Simulation summary

compound	symmetry	functional	result
LiPrO2	P21/c	r2SCAN meta-GGA	Froehlich coupling parameter of the electron polaron 3.39; polaron binding energy E_pol (electron) 242 meV; hole–LO-phonon Fröhlich coupling α_h 3.73; polaron binding energy E_p (holes) 268 meV; mean longitudinal optical phonon energy 68 meV
CdZnS2	P-4m2, #115	r2SCAN meta-GGA	Froehlich coupling parameter of the electron polaron 0.557; polaron binding energy E_pol (electron) 22 meV; e⁻ polaron eff. mass 0.19 m_0; hole–LO-phonon Fröhlich coupling α_h 1.07; polaron binding energy E_p (holes) 42 meV; m_pol (holes) 0.81 m_0